Computed values

compound, symmetry, method, remark, result, measured
scheelite-type lutetium phosphate, -, r2SCAN, -, calculated energy gap 6.6 eV, LuPO4 (I41/amd): band gap = 8.27 eV (approximate value)
orthorhombic Al1 Sb2 Zr1, Amm2, LDA, -, atomic volume 22 A^3/atom, -
trigonal S1 Sb1, P-3m1, optPBE-vdW, -, atomic volume 27 A^3/atom, -
tetragonal Hf5 Mn4 Pt1, P4/mmm, r2SCAN, -, atomic volume 17 A^3/atom, -
film of NiAl(111) [Pm-3m] on Bi4Ge3O12(110) [I-43d], -, r2SCAN+rVV10 with HSE06 band edges, this method failed a lab check: a barrier's change between two metals on one substrate, φ_Bp 3.10 eV, -
amorphous B35Si33Al32 oxynitride with 38% N, -, r2SCAN+rVV10, a learned potential made the glass, density 2.572 g/cm^3; modulus of elasticity 115.735 GPa; average cation coordination number 3.762; average bond distance 1.668 Å; energy of formation -2.118 eV/atom, -
orthorhombic Na4 P2 Se6, Cmce, r2SCAN+rVV10, -, energy separation between the two highest valence bands 0.01 eV, -
tetragonal Ba1 F1 Se2 Y1, P4/mmm, LDA, -, lowest q = 0 optical phonon frequency ν_opt (minus sign if imaginary) 32.99 cm-1, -